| Formula | Space group | Functional | B–O nearest-neighbor distance [Å] | K–O nearest-neighbor distance [Å] |
|---|---|---|---|---|
| K4B2O5 | C2/c | r2SCAN | 1.36 | 2.63 |